{"compound": "Sc6RuTe2", "space_group": "P-62m, #189", "method": "DFT-PBE", "cell volume (9 atoms) [Å³]": 200.2}